Simulation summary

crystal & space group & system & method & remark & result \\
\hline
tetragonal Ag1 Al1 Se4 Zn2 & I-42m & Ag vacancy defect & HSE06 & further charges may be stable & (+/-) level relative to the valence band maximum 0.19 eV; (+/-) level's depth below the conduction band minimum 2.02 eV \\
c-boron nitride & - & complex formed by a B vacancy defect and a Mg substitutional on B & PBE0 & Mg_B–v_B can rearrange into a lower defect & (-/2-) level relative to the valence band maximum 2.93 eV; (2-/3-) level relative to the valence band maximum 3.23 eV \\